Calculated properties

CuTa2Te4 (Pm) by DFT (r2SCAN) => hyperbolic bandwidth 0.00 eV, C* value in CIELAB colour space 3, CIELAB L* 66, colour coordinate a* 2, color coordinate b* -2, lowest principal plasma energy 1.52 eV
Pd2PtHgIn2 (Pmc21) by DFT (r2SCAN) => hyperbolic bandwidth 0.00 eV, C* value in CIELAB colour space 9, CIELAB L* 72, colour coordinate a* 8, color coordinate b* 3, lowest principal plasma energy 6.14 eV
Y3Si5 (P-62c) by DFT (r2SCAN) => hyperbolic bandwidth 0.00 eV, C* value in CIELAB colour space 4, CIELAB L* 78, colour coordinate a* 4, color coordinate b* 2, lowest principal plasma energy 2.28 eV
Ta2Zn3Al14Si (R-3m) by DFT (r2SCAN) => hyperbolic bandwidth 0.00 eV, C* value in CIELAB colour space 0.0, CIELAB L* 87, colour coordinate a* 0.00, color coordinate b* 0.0, lowest principal plasma energy 4.36 eV